DFT results

MACE-MPA-0 (machine-learned potential) gives rhombohedral Ti<sub>4</sub>C<sub>3</sub> (space group R3m, No. 160) a volume of the conventional unit cell (hexagonal axes) of 246.6 Å³ and a number of formula units Z of 3.